crystal, space group, theory, result
Rh2CuGe, P4/mmm, hybrid DFT (HSE06), unit cell volume (4 atoms) 52.27 Å³; volume per atom 13.07 Å³
CCl3F3Si, C2/m, DFT (LDA), conventional cell volume (32 atoms) 589.7 Å³
Sc2Mn3Fe, R-3m, SevenNet-0 (machine-learned potential), "unit cell volume (hexagonal axes, 18 atoms) 249.9 Å³"
Cs2K3NaH4F2, C2, r2SCAN+SOC, volume of the conventional unit cell (24 atoms) 561.1 Å³; volume per atom 23.38 Å³
Sb2OSe2, P4/nmm, SevenNet-0+D3(BJ) (machine-learned potential), cell volume V 220.2 Å³; number of formula units Z 2
CsInCl2, Cmcm, PET-OMat-S (machine-learned potential), unit cell volume 605.1 Å³; number of atoms in the cell 16
BaMgB2O5, C2, r2SCAN+rVV10, unit cell volume 231.1 Å³; number of formula units Z 2
Ti4V2Al3C3, C2/c, DFT (r2SCAN), volume of the unit cell (Z = 4) 627.4 Å³; volume per atom 13.07 Å³
SeO3, P6_322, PET-OMat-S (machine-learned potential), unit cell volume 78.04 Å³; number of formula units Z 2
MnPt2Co9, P-3m1, DFT (PBEsol), unit cell volume (12 atoms) 136.3 Å³; volume per atom 11.36 Å³
La2CoScO6, Fm-3m, r2SCAN+U, cell volume V 474.8 Å³; number of formula units Z 4; volume per atom 11.87 Å³
rutile SnO2, P4_2/mnm, PET-MAD-S 1.6 (machine-learned potential), volume of the unit cell 72.50 Å³; number of atoms in the cell 6; volume per atom 12.08 Å³